DFT results

Task: estimate the r2SCAN+U result for Cs4Ni3FeO8 (Cm) (remark: the magnetic order is undecided).
Answer: total spin moment 2.00 μB per formula unit

Q: What does optB86b-vdW give for CrHf4NbN6 (P-3m1) (remark: another spin order may be lower)?
A: The total spin moment is 1.81 μB per formula unit.

Q: What does r2SCAN+SOC give for NdGa2Sb (P4/mmm) (remark: another spin order may be lower)?
A: The total spin moment is 3.17 μB per formula unit.

Task: estimate the r2SCAN result for TaVB4 (Immm).
Answer: total spin moment 0.00 μB per formula unit